Computed values

| crystal | space group | method | remark | net magnetic moment [μB/formula unit] |
|---|---|---|---|---|
| CaMn7O12 | Im-3 | r²SCAN+rVV10 | - | 27.0 |
| BaEuRu2Ir2Ge4 | C222 | PBEsol+U+SOC | another spin order may be lower | 7.00 |
| Si2ON2 | Imm2 | r²SCAN+rVV10 | - | 0.00 |
| ErMo15C8 | Cm | DFT-r2SCAN | 4f moments left out | 0.00 |
| GaCoRuV | P4mm | DFT-r2SCAN | another spin order may be lower | 1.18 |
| Au2Pt3Pd3 | C2/m | DFT-r2SCAN | - | 0.60 |
| WTa27ZnSi8N40 | P3m1 | DFT-r2SCAN | - | 0.00 |
| V2CrScO8 | C2/m | PBE+U | another spin order may be lower | 3.0 |
| AlFeZr | Cmcm | DFT-r2SCAN | the magnetic order is undecided | 0.00 |
| Cr2HF | P-4m2 | DFT-r2SCAN | not the ground state | 6.21 |
| MoY3O6 | R-3 | r²SCAN+U | - | 0.00 |
| CrAl3S6 | R3 | DFT-r2SCAN | - | 0.00 |